When S in dilute solid solution in ZrAl4C4 in #164 is calculated with r²SCAN, the heat of solution of S on C's site is -2.03 eV, the heat of solution of S on C's site at saturation is 0.07 eV and the change of volume by one atom of S on C's site is 9.4 Å³.